Co2AlPb2 [P-3m1] | LDA | conventional cell volume 91.49 Å³ | number of formula units Z 1
Sc4CoZnGa2 [R-3m] | PBEsol | conventional cell volume (hexagonal axes, Z = 3) 413.7 Å³
tetragonal In2AlSb3 [#119] | PBE | conventional cell volume (Z = 2) 406.9 Å³
sulvanite-type Cu3TaS4 [#215] | PBEsol | conventional cell volume (Z = 1) 160.7 Å³
tetragonal KNa2VSe4 [#121] | PBEsol | conventional cell volume 459.1 Å³ | number of formula units Z 2
rhombohedral Al4C2Si [#160] | PET-OMat-S (machine-learned potential) | conventional cell volume (hexagonal axes) 294.2 Å³ | number of formula units Z 3
rhombohedral Ba3Y4O9 [#155] | r²SCAN | conventional cell volume (hexagonal axes, Z = 3) 818.9 Å³ | volume per atom 17.06 Å³
VNbMo2 [P2/m] | PBEsol | conventional cell volume 60.92 Å³ | number of formula units Z 1
tetragonal LaMoN2H [#123] | r²SCAN | conventional cell volume 59.95 Å³ | number of atoms in the cell 5
monoclinic V2B2O5 [#4] | r2SCAN+U | conventional cell volume (18 atoms) 181.8 Å³
InTe [Fm-3m] | LDA | conventional cell volume (8 atoms) 226.8 Å³
trigonal Ni8LiCu3 [#164] | PBEsol | conventional cell volume (12 atoms) 127.1 Å³